First-principles data

orthorhombic SrGd2O4(001)/cubic InP(110) interface by r2SCAN+rVV10 -> work of separation W_sep 0.841 J m⁻², shortest nearest-neighbor distance across the interface 2.07 Å, interface dipole (ID) -1.05 eV
yttrium cobalt ruthenium boride YCoRuB2 (I-4m2) by r²SCAN -> V_zz(Ru) 13.3 ×10²¹ V/m², η_Q(Ru) 0.00, absolute value of eQV_zz/h at the ruthenium nucleus 147 MHz, highest nuclear quadrupole resonance frequency of ruthenium 44.2 MHz, V_zz(B) 1.30 ×10²¹ V/m², η_Q(B) 0.37
RbPbP (P3m1) by r2SCAN + SOC -> SOC-induced valence-band spin splitting 53 meV, energy separation of the spin-split conduction bands 160 meV, conduction band spin splitting parameter α_c 2.0 eV Å
intermetallic Mo4Ru3Al (Pmmm) by r²SCAN -> ΔE_f 0.19 eV atom⁻¹
pyrochlore Y2Ti2O7 (Fd-3m), O migration by the vacancy mechanism, charge: -2, path: the easiest by HSE06 on a learned potential's paths -> migration energy ΔE_m 0.20 eV
tantalum palladium sulfide Ta2PdS6 (C2/m), electrons by HSE06 + SOC -> peak relaxation-time-normalized power factor at room temperature 28 ×10¹⁰ W/(m K² s), peak relaxation-time-normalized power factor at 600 K 47 ×10¹⁰ W/(m K² s), peak relaxation-time-normalized power factor at 900 K 62 ×10¹⁰ W/(m K² s)
lanthanum platinum gallium silicide LaPt2GaSi (P4/nmm) by r²SCAN -> energy width ΔE of the hyperbolic window 0.00 eV, average interband ε₂ between 800 and 2500 nm 36
intermetallic RhCo (10-10) surface (P-3m1), film thickness 4.5 Å by GGA-PBEsol -> vacuum work function 4.88 eV
β-AlIn0.25Ga0.75O3/β-Al0.25In0.25Ga1.5O3 heterojunction on a (010) β-Al0.25In0.25Ga1.5O3 substrate by a dielectric-dependent hybrid + SOC (remark: this method failed a lab check: barrier for holes) -> valence band offset E_v(first layer) − E_v(second layer) -0.083 eV
VC(110) (rock salt structure)/Cr(110) interface by r2SCAN+rVV10 -> metal–substrate distance 1.47 Å
Y6Ge3AsS2 (C2/m) by r²SCAN -> density of states at the Fermi energy 0.37 per eV per atom
Cs2Ce2HfSe6 (C2/m) by r2SCAN+rVV10 -> abs(m_spin) on Ce (SOC) 1.00 Bohr magnetons
aluminum germanide Al5Ge (Cmmm) by r²SCAN -> Eliashberg coupling constant λ 0.70, percentage of the electron-phonon coupling constant λ from the three lowest branches 42 %, SC transition temperature (Tc) 4.2 K, superconducting Tc from anisotropic theory 4.5 K, McMillan T_c 4.8 K, T_c^AD 5.0 K
AgBSe2 (C2/c) by HSE -> calculated electronic band gap 1.72 eV
Cd2SnSiAs4 (I-4) by r2SCAN+rVV10 and r2SCAN -> electron Fröhlich coupling constant 0.070, e⁻ polaron binding energy 1.8 meV, electron polaron effective mass 0.048 m0, hole–LO-phonon Fröhlich coupling α_h 0.187, hole polaron binding energy 4.9 meV, average LO phonon energy 26 meV
holmium molybdenum boride HoMoB4 (Pbam) by r²SCAN -> highest phonon frequency ω_max 897 cm⁻¹, average phonon frequency 473 cm⁻¹, Debye temp. (from avg. phonon frequency) 907 K, largest gap in the phonon spectrum 56 cm⁻¹, vibrational zero-point energy 87.9 meV per atom, gravimetric heat capacity at constant volume (298 K) 0.320 kJ/(kg K)
cesium rubidium plutonium bromide CsRb2PuBr5 (Immm) by HSE -> calculated electronic band gap 0.81 eV
BaAu2GeSe3S (P1) by r²SCAN -> refractive index with the optical electric field at polar angle 34° from the z-axis and azimuthal angle −90° from the x-axis 2.497, refractive index with the optical electric field at polar angle 57° from the z-axis and azimuthal angle 99° from the x-axis 2.640, refractive index with the optical electric field at polar angle 86° from the z-axis and azimuthal angle 6° from the x-axis 2.837
intermetallic YCu2Sn (P63/mmc) by r²SCAN -> ħω_p (intraband, unscreened) 4.16 eV, lowest bare plasma energy over all polarisations 2.83 eV, energy of the lowest-lying plasmon 13.45 eV, percentage of solar radiation absorbed by an opaque slab 48 %, luminous transmittance T_lum for a 10 nm thin film 27 %, energy width ΔE of the hyperbolic window 0.00 eV
Ba6Bi2NF (Fm-3m) by r2SCAN+rVV10 -> V_zz(F) 0.00 ×10²¹ V/m²
rutile SnO2 (P42/mnm) by r²SCAN -> α_V/3 at room temperature 3.5 ppm/°C, mean α_L (300–1000 K) 4.8 ppm/°C, mean linear CTE at room temperature (full QHA) 3.5 ppm/°C, mean Gruneisen coefficient γ(300 K) 0.81, thermal pressure coefficient at room temperature 2.1 MPa/K, zero-point lattice expansion ΔV/V 0.60 % of volume [measured: linear thermal expansion coefficient 4 10⁻⁶/K (298 to 623 K), Grüneisen parameter 0.88]
C12H11N5O6S (P-1) by r2SCAN+rVV10 -> average volume per atom 9.6 Å^3/atom
Ga4AlP2As3 (Imm2) by r2SCAN+rVV10 -> calculated electronic band gap 1.55 eV
intermetallic VWMo6 (Cmmm) by r²SCAN -> V_zz(V) -0.09 ×10²¹ V/m², η_Q(V) 0.80, absolute value of eQV_zz/h at the vanadium nucleus 0.116 MHz, highest nuclear quadrupole resonance frequency of vanadium 0.023 MHz, V_zz(W) -1.67 ×10²¹ V/m², η_Q(W) 0.25
NiV3(PO4)6 (P1) by HSE -> largest absolute integrated magnetization in any Ni atomic sphere 0.96 Bohr magnetons
SrGeTeO6 (P312), 600 K by r²SCAN -> lattice thermal conductivity 4.9 W/(m·K), κ_lat without phonon-isotope scattering 4.9 W/(m·K), κ_lat (grain size 100 nm) 3.9 W/(m·K), lattice thermal diffusivity (D_lat) 1.8 mm²/s, C_V 2.80 MJ/(m³ K), heat-capacity-weighted mean anharmonic linewidth relative to frequency (%) 2.4
intermetallic Ca3YAl8 (P3m1), Ti_Ca defect (next to 12 Al and 4 Ca), 1 in every 9 substituted by r²SCAN -> substitution energy 0.78 eV
Ag2Al2GeS6 (C2/m) by r2SCAN shifted to the HSE06 gap -> refractive index in the long-wavelength limit 2.53, electronic contribution to the dielectric constant 6.39, RI at 589 nm 2.70, optical birefringence (λ → ∞) 0.064, birefringence value (Δn) at λ = 589 nm 0.055, direct absorption edge (α = 1 μm⁻¹) 2.48 eV
intermetallic CaRh4In3 (P4/mmm) by r²SCAN -> density of states at the Fermi energy 0.17 per eV per atom
lanthanum silver oxide LaAg2O4 (C2/c), neutral V_O defect, 28 atoms per supercell by GGA-PBEsol -> largest displacement of a host atom 0.270 Å
Ta-ended TaN(10−12) (tungsten carbide structure)/Na(110) interface by r2SCAN+rVV10 -> work of separation W_sep 1.40 J m⁻², work of adhesion (limited to the metal's work of cohesion) 0.526 J m⁻², equilibrium contact angle 0 °, metal–substrate distance 2.42 Å
lanthanum digermanide (Cmmm) by r²SCAN -> ħω_p (intraband, unscreened) 5.31 eV, lowest bare plasma energy over all polarisations 3.91 eV, energy of the lowest-lying plasmon 13.40 eV, negative of the ratio of the real to the imaginary part of the permittivity at 633 nm 0.10, percentage of solar radiation absorbed by an opaque slab 41 %, luminous transmittance T_lum for a 10 nm thin film 28 %